Simulation summary

HfZr2C2 in C2/m, spin-orbit: if heavy / the Boltzmann equation for a metal (r2SCAN, scaled by Ziman's formula, with PBEsol's spin-orbit correction) / phonon contribution to the electrical resistivity at 77 K (Ziman formula): 2.00 μΩ·cm